Sb6TeO12 (space group R-3) by MACE-MPA-0+D3(BJ) (machine-learned potential) -> energy of formation -1.46 eV/atom
CuPtSe4 (space group P2/m, No. 10) by DFT (r2SCAN) -> energy of formation -0.23 eV/atom
Mg2SnZnO4 (space group Pmm2) by r2SCAN+rVV10 -> energy of formation -2.03 eV/atom
NaMgTlF4 (space group I4mm) by SevenNet-l3i5 (machine-learned potential) -> energy of formation -2.80 eV/atom
Sc5GeSe2S3 (space group C2/m) by r2SCAN+SOC -> energy of formation -1.92 eV/atom
ZrSn3Se8 (space group P2/m, No. 10) by r2SCAN+D3(BJ) -> energy of formation -0.70 eV/atom
La4PSe3 (space group Cmmm) by r2SCAN+rVV10 -> energy of formation -2.21 eV/atom
Sc2Zn3In3 (space group Pm, No. 6) by DFT (r2SCAN) -> energy of formation -0.31 eV/atom
orthorhombic Ag2SO4 (space group Fddd) by r2SCAN+rVV10 -> energy of formation -1.01 eV/atom; vs measured: formation enthalpy -715 kJ/mol (orthorhombic, 298 K)
TaI3Br (space group C2/m, No. 12) by r2SCAN+D3(BJ) -> energy of formation -0.90 eV/atom
InTaN2 (space group I-42d, No. 122) by r2SCAN+rVV10 -> energy of formation -0.57 eV/atom
MgZn5O6 (space group P-3m1, No. 164) by MACE-MPA-0 (machine-learned potential) -> energy of formation -1.67 eV/atom
La4Cu2Ag5 (space group P2/m, No. 10) by DFT (r2SCAN) -> energy of formation -0.21 eV/atom
Pb5(PO4)3F (space group P63/m) by DFT (r2SCAN) -> energy of formation -2.12 eV/atom
YTiRuAg (space group P4mm, No. 99) by PET-MAD-S 1.6 (machine-learned potential) -> energy of formation -0.38 eV/atom
Ag2Hg (space group Immm, No. 71) by r2SCAN+rVV10 -> energy of formation 0.01 eV/atom
SrCa2NpN4 (space group Imma, No. 74) by DFT (r2SCAN) -> energy of formation -1.27 eV/atom
Ca2Pd2Bi (space group P4/mbm) by DFT (PBEsol) -> energy of formation -0.68 eV/atom
Ti3MoAl2 (space group P4/mmm, No. 123) by DFT (PBEsol) -> energy of formation -0.35 eV/atom
V4SiC2As (space group P-6m2, No. 187) by DFT (r2SCAN) -> energy of formation -0.58 eV/atom
Na2CuAs (space group Cmcm, No. 63) by PET-OMat-S (machine-learned potential) -> energy of formation -0.37 eV/atom
Sr2Rh5InB2 (space group P4/mbm) by DFT (r2SCAN) -> energy of formation -0.48 eV/atom
CaO2 (space group Pna21, No. 33) by SevenNet-0 (machine-learned potential) -> energy of formation -1.95 eV/atom; vs measured: CaO2 (CaC2 type, I4/mmm): formation enthalpy -157.5 kcal/mol, or -2.277 eV/atom (298 K)
CuSbTeSe (space group Pnma) by r2SCAN+rVV10 -> energy of formation -0.16 eV/atom